DFT results

Within r2SCAN+rVV10 shifted to the HSE06 gap, Cs2CoPd2S4 (Fmmm) is found to have a calculated onset above band gap of 0.25 eV, an onset of direct absorption at 10 per μm of 2.59 eV, a direct absorption at 589 nm of 0.00 per μm and an efficiency of an ideal solar cell 0.5 μm thick by direct absorption of 15.6 %.